Calculated properties

* H2SiCO [Pnma]: r²SCAN+rVV10 magnetic moment per formula unit 0.00 μB
* Fe₂AsCl [P4mm, tetragonal]: rev-vdW-DF2 (remark: another spin order may be lower) magnetic moment 4.63 μB/formula unit